Simulation summary

C$_7$H$_9$BrClNO$_4$ (P-1) by r²SCAN+rVV10 -> 45 component of the elastic stiffness tensor in Voigt notation -1.5 GPa, 46 component of the elastic stiffness tensor in Voigt notation -0.5 GPa, 56 component of the elastic stiffness tensor in Voigt notation 1.1 GPa
Ag (111) [Fm-3m]/TiO$_2$ (100) [P4$_2$/mnm] interface by r²SCAN+rVV10 (remark: this method failed a lab check: work of separation) -> work of interfacial separation 0.58 J m⁻²
germanium disulfide (P4$_2$/nmc), substitutional In impurity at the Ge site, sublattice concentration 1/18 by HSE06+D3(BJ) (remark: doubtful: the k-mesh, or the interpolation on it, may be too coarse) -> calculated max. energy gap near E$_F$ 1.999 eV [experiment: undoped GeS2 (amorphous): optical gap 3.07 eV (298 K, Tauc gap)]
SrNi$_2$Ga$_5$ (Immm) by r²SCAN -> shear modulus μ 51.6 GPa, E-modulus 127 GPa, lateral contraction ratio ν 0.23, ρ 6.70 g/cc, bulk modulus B 78.6 GPa, elastic anisotropy index Aᵁ 0.18